Calculated properties

r²SCAN predicts that cubic TlCu6O8Br (space group Fm-3m) has a zz component of the Tl electric-field-gradient tensor in its principal axis system of 3.05 ×10²¹ V/m², an EFG asymmetry parameter η at the Tl site of 0.14, a zz component of the Cu electric-field-gradient tensor in its principal axis system of -6.90 ×10²¹ V/m², an EFG asymmetry parameter η at the Cu site of 0.20, a modulus of the copper nuclear quadrupole coupling e²Qq/h of 36.7 MHz and a maximum copper nuclear quadrupole resonance (NQR) frequency of 18.5 MHz.
a learned potential, on a structure that the potential relaxed and DFT didn't predicts that hexagonal Li4B3C (space group P-6m2) has an equilibrium volume V0 from ML force field relaxation only (no DFT relaxation) of 9.98 Å3/atom, a formation energy from a machine-learning potential on its own relaxed structure without DFT relaxation of -0.172 eV/atom and a machine-learned force field energy above the hull of competing phases (MLFF-optimised geometry, not optimised by DFT) of 114 meV atom⁻¹.
G0W0 with spin-orbit coupling predicts that pyrite-type MgSe2 (space group Pa-3) has a theoretical E_gap of 3.2 eV.
r²SCAN gives cubic KNa4Cu3F12 (space group Im-3) a density of states at the Fermi energy of 0.76 per eV per atom.
r²SCAN+rVV10 gives AgAuF4 (112) (I4/mcm) deposited on YF3 (101) (Pnma) an ideal work of separation (W_sep) of 0.63 J/m^2, a minimum interfacial distance of 2.21 Å and an interface dipole of -0.42 eV.
r²SCAN gives orthorhombic Y4IrGe8 (space group Pmm2) a mean interband ε″ (800–2500 nm) of 38.
r²SCAN gives RuPdGa2 (space group Fm-3m) a 400–700 nm absorption cross section per volume of a sphere in water in the small-particle limit of 18 μm²/μm³ and a 700–1350 nm absorption cross section per volume of a sphere in water in the small-particle limit of 7.5 μm²/μm³.
r²SCAN, for the best-conducting or the mean polarisation gives rhombohedral Ba7Bi8O24 (space group R32) (remark: above a zero of ε1 at 0.53 eV that is too damped to count) a lowest plasmon energy for the most conductive or the average polarisation of 1.73 eV.